First-principles data

* orthorhombic HfTiN (No. 65): phonons alone in PBEsol, at 300 K 300 K mean free path of conduction electrons 5.8 nm
* tetragonal ScPt5Al2 (No. 139): phonons alone in PBEsol, at 300 K 300 K mean free path of conduction electrons 20.5 nm